{"formula": "ZrPtS4", "sg": "P2/m", "xc": "HSE06+D3", "unit-cell volume [Å³]": 125.7, "number of atoms in the cell": 6, "volume per atom [Å³]": 20.95}
{"formula": "Nb2Sn", "sg": "I4/mmm", "xc": "PET-MAD-S 1.6 (machine-learned potential)", "unit-cell volume [Å³]": 116.2, "number of atoms in the cell": 6}
{"formula": "La3Te2S", "sg": "P-3m1", "xc": "r²SCAN+rVV10", "unit-cell volume (6 atoms) [Å³]": 184.3}
{"formula": "CoCr2B2", "sg": "Immm", "xc": "PET-OMat-S (machine-learned potential)", "unit-cell volume [Å³]": 87.61, "number of formula units Z": 2}
{"formula": "MoVN2", "sg": "P-6m2", "xc": "DFT (PBE)", "unit-cell volume [Å³]": 75.23, "number of atoms in the cell": 8}
{"formula": "La18Pd15ZnSn14", "sg": "Amm2", "xc": "DFT (r2SCAN)", "unit-cell volume (Z = 2) [Å³]": 2468, "volume per atom [Å³]": 25.71}
{"formula": "HgNaAs", "sg": "Pnma", "xc": "r²SCAN+rVV10", "unit-cell volume (12 atoms) [Å³]": 272.0}
{"formula": "Sn4Ni7", "sg": "P-6m2", "xc": "MACE-MPA-0 (machine-learned potential)", "unit-cell volume [Å³]": 163.1, "number of formula units Z": 1}